[PET-OMAD-S (machine-learned potential)] Sc2Zn3Si (Fmmm): cell volume (Z = 8) = 784.8 Å³
[PBE] rock salt thallium chloride (Fm-3m, #225): unit cell volume = 277.8 Å³, number of formula units Z = 4, volume per atom = 34.73 Å³
[r2SCAN] ScGaAl2N4 (Pm): volume of the conventional unit cell = 92.83 Å³, number of formula units Z = 1
[optPBE-vdW] ZrHfSe3Te (P3m1, #156): cell volume V = 166.9 Å³, number of atoms in the cell = 6
[SevenNet-l3i5 (machine-learned potential)] ScTaRuFe (P4mm): unit cell volume = 61.98 Å³, number of atoms in the cell = 4, volume per atom = 15.50 Å³
[r2SCAN] marcasite-type osmium diphosphide (Pnnm, #58): unit-cell volume (Z = 2) = 88.75 Å³
[PET-OMat-S+D3(BJ) (machine-learned potential)] chalcopyrite beryllium silicon nitride (I-42d, #122): cell volume = 132.7 Å³, number of atoms in the cell = 16
[optB88-vdW] LaRb3I6 (C2/m, #12): conventional cell volume (20 atoms) = 1037 Å³